Simulation summary

CoRu₃Al₄ [I4/mmm, tetragonal] was studied in r²SCAN, where its modulus of elasticity in shear equals 121 GPa, its elastic modulus equals 300 GPa, its Poisson's ratio (μ) equals 0.24, its ρ equals 7.58 g/cm³, its bulk modulus B equals 195 GPa and its AU equals 0.11.